Calculated properties

Mo2Mn3Ge (P63/mmc) by r²SCAN => V/N 13 Å3/atom
TiMoCu (P4/nmm), -1.5% biaxial strain in the (100) plane by PBEsol => V/N 14 Å3/atom
CsCuPaS4 (P21/m) by r2SCAN+rVV10 => V/N 24 Å3/atom
C₄Ta₃W (No. 38) by PET-OMAD-S (machine-learned potential) => V/N 13 Å3/atom
AlRhZn₂ (No. 139) by r²SCAN => V/N 14 Å3/atom
CoBe5 (F-43m) by OFR2 => V/N 8 Å3/atom
N₉O₄Zr₁₂ (No. 166) by r²SCAN => V/N 12 Å3/atom
YFeAl (Amm2) by r²SCAN => V/N 19 Å3/atom
double perovskite Ca₂O₆OsSc by r²SCAN => V/N 12 Å3/atom
Na2PuCuSb2 (Pmc21) by r2SCAN+rVV10 => V/N 25 Å3/atom
C₆Hf₅V (No. 12) by r²SCAN => V/N 12 Å3/atom
BiCo₂O₆ (No. 162) by r²SCAN => V/N 10 Å3/atom